{"formula": "chalcopyrite-type LiPN2", "xc": "diffusion Monte Carlo on cohesion (with LDA's fixed nodes)", "atomisation energy per atom calculated with diffusion QMC [eV per atom]": 4.60}
{"formula": "SrAl2(P2O7)2", "sg": "No. 2", "xc": "r²SCAN", "formation energy relative to the convex hull [meV/atom]": 0.0, "atomisation energy per atom [eV per atom]": 5.79, "density [g/cm³]": 3.39}
{"formula": "CdSc2Se4", "sg": "No. 227", "case": "zirconium substitutional on scandium (ZrSc), growth conditions giving the lowest defect formation energy", "xc": "r²SCAN+rVV10 with HSE06 band edges", "formation energy (E_F = E_g/2) [eV]": -0.44}
{"formula": "C14H18BrNO3", "sg": "No. 2", "xc": "r²SCAN+rVV10", "formation enthalpy [eV per atom]": -0.23}
{"formula": "Mg15Cu", "sg": "No. 187", "xc": "r²SCAN", "computed E_g [eV]": 0.00}
{"formula": "CsTe2O6", "sg": "No. 166", "xc": "r²SCAN shifted to the HSE06 gap", "computed absorption onset relative to the band gap [eV]": 0.02, "photon energy hν at the 10 per micron onset of direct absorption [eV]": 1.94, "direct absorption coefficient at 589 nm [per μm]": 11, "maximum theoretical PV efficiency for a 0.5-micrometer-thick absorber (direct absorption only) [%]": 30.7}
{"formula": "BN", "sg": "No. 42", "case": "sheared by +5.4% between the [001] and [010] axes", "xc": "BEEF-vdW", "remark": "doubtful: it relaxed to a cell whose proportions differ from the given one's by over 8%", "softest optical mode frequency at q = 0 (negative if unstable) [cm⁻¹]": 764.7}
{"formula": "Rb2ThF6", "sg": "No. 189", "case": "rubidium vacancy (VRb)", "xc": "r²SCAN with HSE06 band edges", "remark": "further charges may be stable", "ZPL energy for electron capture by the 0 charge state [eV]": 6.32, "relaxation energy E_rel (electron capture, initial charge 0) [eV]": 2.92, "average vibrational quantum for electron capture by a centre of charge 0 [meV]": 46, "S (Huang–Rhys, lower bound) for e⁻ capture at q = 0": 64.3, "classical barrier for electron capture by multiphonon emission at a center of charge 0 [eV]": 0.98, "emission maximum assuming radiative electron capture by a center of charge 0 [eV]": 3.39}
{"formula": "NaInSe2", "sg": "No. 166", "xc": "r²SCAN", "1D u_rms(Na) at 0 K [Å]": 0.075, "1D u_rms(In) at 0 K [Å]": 0.041, "1D u_rms(Se) at 0 K [Å]": 0.044}
{"formula": "Ba3NbAs3O", "sg": "No. 62", "xc": "HSE06", "computed E_g [eV]": 1.60}
{"formula": "C30H28N2O14Zn3", "sg": "P-1", "xc": "r²SCAN+rVV10", "m_e* at 8° from [110] [m_e]": 13}
{"formula": "Fe2CoPtNi2", "sg": "P4mm", "case": "-2.4% biaxial strain in the (110) plane, other dimensions held", "xc": "r²SCAN+rVV10", "magnetic moment per atom [Bohr magnetons per atom]": 1.56}
{"formula": "Ca2OSe", "sg": "No. 129", "xc": "r²SCAN", "density [g/cm³]": 3.14, "atomisation energy per atom [eV per atom]": 4.86}
{"formula": "SrCuScSe2S", "sg": "Cmcm", "xc": "r²SCAN + SOC", "remark": "The undoped crystal's own electrons and holes change the coefficient by 10 μV/K or more up to 10¹⁸ per cm³ at 900 K, and the second set's often at heavier doping and lower temperature too. Those values hang on the gap, and on giving electrons and holes the same relaxation time. r2SCAN usually makes a gap too narrow. HSE06 gives these bands a gap of 1.57 eV", "Seebeck coefficient at zero doping and T = 600 K [uV/K]": -56, "Seebeck coefficient at zero doping and T = 900 K [uV/K]": -77}
{"formula": "BaSr2LaIn4", "sg": "No. 166", "xc": "r²SCAN", "ε_2 at 3 eV excluding the intraband (Drude) term": 6.2, "ε_2 at 5 eV excluding the intraband (Drude) term": 4.5}
{"formula": "Sr2Pt2Ga3Sn", "sg": "Cm", "xc": "r²SCAN", "CIELAB lightness L*": 76, "CIELAB red-green coordinate a*": 4, "yellowness (b*)": 7, "C* (CIELAB color)": 8}
{"formula": "EuAu2Si2", "sg": "No. 139", "case": "(001) surface, terminated by half a plane of Eu, with Si beneath", "xc": "r²SCAN", "displacement of surface europium atoms away from the middle of the slab [Å]": -0.28}
{"formula": "Ba5Se4Te", "sg": "No. 87", "xc": "LDA", "remark": "doubtful", "conduction-band effective mass [m_e]": 0.41}
{"formula": "Ag3VSeS3", "sg": "No. 160", "case": "hole carriers", "xc": "r²SCAN + SOC", "remark": "The undoped crystal's own electrons and holes change the coefficient by 10 μV/K or more up to 10¹⁸ per cm³ at 600 K and up to 10¹⁹ at 900 K, and the second set's often at heavier doping and lower temperature too. Those values hang on the gap, and on giving electrons and holes the same relaxation time. r2SCAN usually makes a gap too narrow. HSE06 gives these bands a gap of 1.67 eV", "peak τ-scaled power factor σS²/τ at room temperature [×10¹⁰ W/(m K² s)]": 16, "peak τ-scaled power factor σS²/τ at 600 K [×10¹⁰ W/(m K² s)]": 41, "peak τ-scaled power factor σS²/τ at 900 K [×10¹⁰ W/(m K² s)]": 62}
{"formula": "Mg3Ni2Sn2", "sg": "No. 166", "xc": "r²SCAN", "compression modulus [GPa]": 77}
{"formula": "InSiS3", "sg": "No. 12", "case": "phosphorus substitutional on sulfur (PS), atomic position 4i: 0.31, 0, 0.11", "xc": "r²SCAN+rVV10 with HSE06 band edges", "number of unpaired electrons in the +3 charge state": 0.00, "number of unpaired electrons in the +1 charge state": 0.00, "number of unpaired electrons in the 0 charge state": 1, "number of unpaired electrons in the -1 charge state": 0.00}
{"formula": "Zr3VRu4", "sg": "P4/mmm", "xc": "r²SCAN", "compression modulus [GPa]": 200}
{"formula": "Cu2HgGeSSe3", "sg": "No. 8", "case": "silver substitutional on copper (AgCu), 1 out of 8", "xc": "MACE-MPA-0 (machine-learned potential)", "substitutional energy [eV]": 0.26}
{"formula": "Sc4ZnSnN2", "sg": "P-6m2", "xc": "r²SCAN", "ρ × λ (worst axis) [×10⁻¹⁶ Ω m²]": 69.2}
{"formula": "KLaTeSe", "sg": "No. 160", "xc": "r²SCAN+rVV10", "basal-plane hole effective mass [m_e]": 0.72, "m_h* (∥ c) [m_e]": 3.4}
{"formula": "La3MgO", "sg": "No. 47", "xc": "r²SCAN+rVV10", "g(E_F) [per eV per atom]": 0.88}
{"formula": "Hf3RhCu2Al3", "sg": "No. 157", "case": "silver substitutional on rhodium (AgRh), 1 out of 6", "xc": "r²SCAN", "average DOS within approximately ±0.4 eV of the Fermi level [states/eV per atom]": 0.522}
{"formula": "CoMn5Se12", "sg": "No. 12", "xc": "r²SCAN+rVV10", "ρ × λ (worst axis) [×10⁻¹⁶ Ω m²]": 90.5, "degree of transport spin polarisation [%]": 36}
{"formula": "V4Mn5Ru", "sg": "No. 123", "xc": "r²SCAN", "V–Mn nearest-neighbor distance [Å]": 2.58, "Mn–Ru nearest-neighbor distance [Å]": 2.60}
{"formula": "Pd9PtIn2", "sg": "No. 123", "xc": "r²SCAN", "reflectivity (450 nm) [%]": 60, "reflectivity (550 nm) [%]": 62, "reflectivity (633 nm) [%]": 66, "reflectivity (650 nm) [%]": 67}
{"formula": "Ti4NiN2", "sg": "No. 63", "xc": "r²SCAN", "compression modulus [GPa]": 217}
{"formula": "Ba4Cu2Sc2O9", "sg": "Fmmm", "xc": "r²SCAN", "G-modulus [GPa]": 47.9, "Young modulus [GPa]": 124, "transverse contraction ratio": 0.30, "density [g/cm³]": 5.56, "B [GPa]": 103, "A_U": 0.84}